r²SCAN+rVV10 predicts that P63/mmc GaSe(0001) on R-3c Al2O3(0001) has a work of separation (WoS) of 0.39 J m⁻², a shortest nearest-neighbor distance across the interface of 2.85 angstrom and a dipole potential step across the interface of -0.48 eV.